According to r2SCAN meta-GGA, BiRhO3 (Pnma) has a mean Bader atomic volume of bismuth of 15.9 Å3, a mean Bader atomic volume of rhodium of 11.9 Å3 and a mean Bader atomic volume of oxygen of 11.0 Å3.

According to r2SCAN meta-GGA, SnTaY (P4/nmm, #129) has a calculated band gap with SOC of 0.00 eV.

According to RPA, Mo5Ge3 (P63/mcm) (on the r2SCAN structure) has an E_form of -0.06 eV/atom.

At the SOGGA level, a (11-20)-cut slab of Cl6CrRbV (about 9 Å thick) shows a largest atomic spin magnetic moment of 3.286 μ_B.

At the r2SCAN meta-GGA level, LaHO (lanthanum hydride oxide) (P4/nmm, #129) shows an average vibrational frequency of the lanthanum atoms of 137 cm-1, an average vibrational frequency of the oxygen atoms of 330 cm-1 and an average vibrational frequency of the hydrogen atoms of 869 cm-1.

At the r²SCAN with HSE06 band edges level, a native molybdenum interstitial (Mo_{i}) in B2MoO9Pr2 (P-1, #2) (in the growth that favours it most) (remark: further charges may be stable) shows a charge-state +6 formation energy (E_F at the VB maximum) of -8.09 eV, a charge-state +5 formation energy (E_F at the VB maximum) of -7.27 eV, a charge-state +3 formation energy (E_F at the VB maximum) of -3.87 eV, a charge-state +2 formation energy (E_F at the VB maximum) of -1.69 eV and a charge-state +1 formation energy (E_F at the VB maximum) of 0.99 eV.

According to r²SCAN shifted to the HSE06 gap, Ag4S5Ti (I4, #79) has a n(0) of 4.99, an ε_∞ of 24.9, an index of refraction n for 589 nm light of 3.19, a Δn(λ → ∞) of 2.677, a 589 nm birefringence of 0.750 and an optical absorption edge at 1 μm⁻¹ (direct transitions only) of 0.58 eV.

At the r2SCAN meta-GGA level, Al0.75Si0.25O1.264N0.241 glass (remark: a learned potential made the glass) shows a static relative permittivity ε_r of 8.01.

According to r²SCAN+SOC, free carriers (electrons) in MgMoO4·H2O (P-1, #2) (remark: The electrons are so heavy that they may hop rather than move in bands, which the calculation assumes) has a Seebeck coefficient (1e+18 cm⁻³ doping, 900 K) of -833 uV/K, a Seebeck coefficient (1e+19 cm⁻³ doping, 900 K) of -634 uV/K, a Seebeck coefficient (1e+20 cm⁻³ doping, 900 K) of -436 uV/K and a Seebeck coefficient (1e+21 cm⁻³ doping, 900 K) of -240 uV/K.

At the r2SCAN meta-GGA level, Na2PdSe2 (Cmc21) shows a valence-band separation E_v1 − E_v2 of 0.03 eV.

According to r2SCAN meta-GGA, Mg2HfRh3 (P-3m1) has a volume of 15.5 A^3/atom.

At the r²SCAN+rVV10 level, Cl5STaTl2 (I4mm, #107) shows a shortest Ta–S distance of 2.21 angstrom, a shortest Ta–Cl distance of 2.38 angstrom and a shortest Tl–Cl distance of 3.39 angstrom.

At the DFT-LDA level, LuTe (lutetium monotelluride) (P-6m2, #187) shows a softest optical mode frequency at q = 0 (negative if unstable) of 145.9 cm-1.

At the r2SCAN meta-GGA level, CsCl-type LaZn (Pm-3m, #221) shows an intraband plasma frequency of 4.78 eV, a Fermi velocity v_F (rms) of 4.89 ×10⁵ m/s and a resistivity–mean free path product (ρλ) of 12.1 ×10⁻¹⁶ Ω m².

At the DFT (PBEsol) level, LaReSi2 (Cmcm, #63) shows an electronic density of states near the Fermi level (within about 0.2 eV) of 0.570 states/eV per atom, a Hill shear modulus of 59.47 GPa, a VRH Young's modulus of 153.6 GPa, a Hill-averaged Poisson ratio of 0.291, a longitudinal wave speed c_L in a polycrystal of 4.919 km s⁻¹ and a polycrystalline shear wave velocity of 2.670 km s⁻¹.

According to r2SCAN meta-GGA, Ti3Ru4Ga (R-3m) has a Ga 4p PDOS per atom integrated over occupied states of 2.3 and a normalized first moment of the occupied Ga 4p projected density of states about E_F of -3.41 eV.

According to r2SCAN meta-GGA, Al8Cu4Yb (I4/mmm, #139) has an interband contribution to ε_2 at 0.5 eV of 89, an interband contribution to ε_2 at 0.75 eV of 59, an interband contribution to ε_2 at 1 eV of 55, an interband contribution to ε_2 at 1.25 eV of 47, an interband contribution to ε_2 at 1.5 eV of 39 and an interband contribution to ε_2 at 2 eV of 34.

According to r2SCAN meta-GGA, In2O6SnSr (R-3, #148) (at 300 K) has a median free path ℓ of the phonons that carry heat of 57 nm, a thermal-conductivity-weighted median phonon group velocity of 3.2 km s⁻¹ and a thermal-conductivity-weighted median phonon lifetime of 16 ps.

At the r²SCAN+rVV10 with HSE06 band edges level, antimony-site magnesium (MgSb) in Sb2Te3 (diantimony tritelluride) (C2/m, #12) (site 4i at 0.24 0 0.68) shows a transition level ε(+/-) measured from the VBM of 0.16 eV and a transition level ε(+/-) measured down from the CBM of 0.35 eV.

According to r²SCAN+rVV10, copper-site gold (AuCu) in CuNiSiSr (P-6m2, #187) (1 in 8) has a ΔE_sub of -0.18 eV.

At the HSE06 hybrid DFT level, La2O7SrY2 (P4_2/mnm, #136) shows a net spin moment of 0.00 μB per atom.

At the HSE06 hybrid DFT level, BrCl6Rb (C2/m, #12) shows a calculated smallest direct band-gap energy E_g,dir of 3.17 eV and a calculated band gap with SOC of 3.15 eV.

At the r2SCAN meta-GGA level, Ca4PtAgAu2 (R-3m) shows an unscreened Drude plasma energy of 5.64 eV, a minimum Drude plasma frequency over polarization directions of 5.58 eV, a lowest plasmon energy ħω_pl of 10.71 eV, a Q_LSP (−ε′/ε″) at 633 nm of 0.31, a solar absorptance of an opaque sample of 35 % and a fraction of daylight transmitted by a 10-nm-thick film of 40 %.

According to r2SCAN meta-GGA, C2NbW (Pmc2_1, #26) (4 + 4 superlattice) has a ρ of 11.35 g/cc, an average nearest-neighbor distance of 2.215 angstrom, a lattice parameter a of 2.851 angstrom, a b lattice parameter of 11.96 angstrom, a length of lattice vector c of 5.163 angstrom and a W–neighbour distance averaged over the 6 closest atoms of 2.213 angstrom.

At the r2SCAN meta-GGA level, SrC6F (P-6m2) shows an E_form of -0.81 eV/atom.

At the LDA (VWN) level, CaZnAgIn (F-43m) shows an electronic density of states near the Fermi level (within about 0.2 eV) of 0.345 states/eV per atom and a Fermi velocity averaged over the Fermi surface of 8.759 10⁵ m/s.

According to HSEsol, Br2FeI2Li (C2, #5) (+1.5% biaxial strain in the (001) plane, other dimensions held) has a hole eff. mass (directional harmonic avg.) of 3.377 m0 and a largest atomic spin magnetic moment of 3.954 μ_B.

At the r²SCAN shifted to the HSE06 gap level, CdF6RbSb (P3, #143) shows a n(0) of 1.60, an ε_∞ of 2.55, an index of refraction n for 589 nm light of 1.62, a Δn(λ → ∞) of 0.081, a 589 nm birefringence of 0.089 and an Abbe number V_d of 39.

At the r2SCAN meta-GGA level, La2Y3Mg2 (Cmmm) shows an intraband plasma frequency of 2.56 eV, a Fermi velocity v_F (rms) of 2.85 ×10⁵ m/s, a resistivity–mean free path product (ρλ) of 23.3 ×10⁻¹⁶ Ω m², a minimum plasma energy ħω_p of 0.83 eV, a plasma frequency along the direction where it is highest of 3.30 eV and a ρλ along the most favorable axis of 14.5 ×10⁻¹⁶ Ω m².

According to r2SCAN meta-GGA, AuGa2Sc8 (C2/m, #12) has a Ga 4p PDOS per atom integrated over occupied states of 2.9 and a normalized first moment of the occupied Ga 4p projected density of states about E_F of -2.04 eV.

According to r²SCAN+SOC, holes in 2H-CuInO2 (P63/mmc) (remark: The undoped crystal's own electrons and holes change the coefficient by 10 μV/K or more up to 10¹⁹ per cm³ at 600 K and up to 10²⁰ at 900 K, and the second set's often at heavier doping and lower temperature too. Those values, of which some even have their sign reversed, hang on the gap, and on giving electrons and holes the same relaxation time. r2SCAN usually makes a gap too narrow. HSE06 gives these bands a gap of 1.68 eV) has a Seebeck coefficient (1e+18 cm⁻³ doping, 300 K) of 814 uV/K, a Seebeck coefficient (1e+19 cm⁻³ doping, 300 K) of 616 uV/K, a Seebeck coefficient (1e+20 cm⁻³ doping, 300 K) of 417 uV/K and a Seebeck coefficient (1e+21 cm⁻³ doping, 300 K) of 221 uV/K.

According to r2SCAN meta-GGA, rankinite (tricalcium disilicate) has a valence-band separation E_v1 − E_v2 of 0.01 eV.